Calculated properties

At the r²SCAN+rVV10 level, Th₇Te₁₂ in No. 174 shows a tellurium 5p band centre (filled states only, Fermi level at zero) of -3.72 eV.
At the r²SCAN+rVV10 level, BaLa₅Se₈ in No. 82 shows a selenium 4p band centre (filled states only, Fermi level at zero) of -4.19 eV.
At the r2SCAN level, Ba₂MnNbS₆ in No. 166 shows a sulfur 3p band centre (filled states only, Fermi level at zero) of -2.80 eV.
According to r²SCAN+rVV10, Ba2Sn2S5 in C2/m has a sulfur 3p band centre (filled states only, Fermi level at zero) of -3.14 eV.